DFT results

formula  space group  theory  result
ZnGaAlTe4  I-4  r2SCAN+rVV10 and r2SCAN  position of the strongest Raman peak 107 cm⁻¹; strongest Raman peak area as % of total spectral area 43; scattering efficiency of the most intense Raman band 5700 ×10⁻⁹ per cm per sr; Raman scattering efficiency integrated over the whole spectrum 13000 ×10⁻⁹ per cm per sr; mean optical dielectric constant 8.27
barium magnesium fluoride  Cmc2₁  r2SCAN meta-GGA  position of the strongest Raman peak 95 cm⁻¹; strongest Raman peak area as % of total spectral area 13; scattering efficiency of the most intense Raman band 3.1 ×10⁻⁹ per cm per sr; Raman scattering efficiency integrated over the whole spectrum 24 ×10⁻⁹ per cm per sr; mean optical dielectric constant 2.23
Cu₂Ga₂Te₃S  C2  r2SCAN+rVV10 and r2SCAN  position of the strongest Raman peak 156 cm⁻¹; strongest Raman peak area as % of total spectral area 29; scattering efficiency of the most intense Raman band 9200 ×10⁻⁹ per cm per sr; Raman scattering efficiency integrated over the whole spectrum 32000 ×10⁻⁹ per cm per sr; mean optical dielectric constant 10.68
L21 Ru₂VGa  -  r2SCAN meta-GGA  position of the strongest Raman peak 252 cm⁻¹
Cs₂CdV₂O₆Cl₂  Cm  r2SCAN meta-GGA  position of the strongest Raman peak 950 cm⁻¹; strongest Raman peak area as % of total spectral area 23; scattering efficiency of the most intense Raman band 120 ×10⁻⁹ per cm per sr; Raman scattering efficiency integrated over the whole spectrum 490 ×10⁻⁹ per cm per sr; mean optical dielectric constant 3.19
Ba₃SrN₂F₂  Cm  r2SCAN meta-GGA  position of the strongest Raman peak 173 cm⁻¹; strongest Raman peak area as % of total spectral area 24; scattering efficiency of the most intense Raman band 1200 ×10⁻⁹ per cm per sr; Raman scattering efficiency integrated over the whole spectrum 4900 ×10⁻⁹ per cm per sr; mean optical dielectric constant 4.85
zinc indium telluride  I4̄2m  r2SCAN+rVV10 and r2SCAN  position of the strongest Raman peak 99 cm⁻¹; strongest Raman peak area as % of total spectral area 45; scattering efficiency of the most intense Raman band 9100 ×10⁻⁹ per cm per sr; Raman scattering efficiency integrated over the whole spectrum 20000 ×10⁻⁹ per cm per sr; mean optical dielectric constant 8.76
CdZn₄Se₅  I4̄m2  r2SCAN meta-GGA  position of the strongest Raman peak 236 cm⁻¹; strongest Raman peak area as % of total spectral area 22; scattering efficiency of the most intense Raman band 38 ×10⁻⁹ per cm per sr; Raman scattering efficiency integrated over the whole spectrum 180 ×10⁻⁹ per cm per sr; mean optical dielectric constant 6.47
Ni₂TiAl  Fm3̄m  r2SCAN meta-GGA  position of the strongest Raman peak 105 cm⁻¹
Lu₂MoO₆  I4̄2m  r2SCAN meta-GGA  position of the strongest Raman peak 961 cm⁻¹; strongest Raman peak area as % of total spectral area 50; scattering efficiency of the most intense Raman band 460 ×10⁻⁹ per cm per sr; Raman scattering efficiency integrated over the whole spectrum 930 ×10⁻⁹ per cm per sr; mean optical dielectric constant 4.00
BaCu₂SiSeS₃  P1  r2SCAN meta-GGA  position of the strongest Raman peak 342 cm⁻¹; strongest Raman peak area as % of total spectral area 32; scattering efficiency of the most intense Raman band 840 ×10⁻⁹ per cm per sr; Raman scattering efficiency integrated over the whole spectrum 2700 ×10⁻⁹ per cm per sr; mean optical dielectric constant 5.78
CuZn₂GaTe₄  I4̄2m  r2SCAN+rVV10 and r2SCAN  position of the strongest Raman peak 136 cm⁻¹; strongest Raman peak area as % of total spectral area 61; scattering efficiency of the most intense Raman band 7200 ×10⁻⁹ per cm per sr; Raman scattering efficiency integrated over the whole spectrum 12000 ×10⁻⁹ per cm per sr; mean optical dielectric constant 9.37
BaSrGa₄O₈  Imm2  r2SCAN meta-GGA  position of the strongest Raman peak 506 cm⁻¹; strongest Raman peak area as % of total spectral area 40; scattering efficiency of the most intense Raman band 76 ×10⁻⁹ per cm per sr; Raman scattering efficiency integrated over the whole spectrum 190 ×10⁻⁹ per cm per sr; mean optical dielectric constant 3.26
Na₃BiO₃  I4̄3m  r2SCAN meta-GGA  position of the strongest Raman peak 630 cm⁻¹; strongest Raman peak area as % of total spectral area 45; scattering efficiency of the most intense Raman band 300 ×10⁻⁹ per cm per sr; Raman scattering efficiency integrated over the whole spectrum 650 ×10⁻⁹ per cm per sr; mean optical dielectric constant 3.33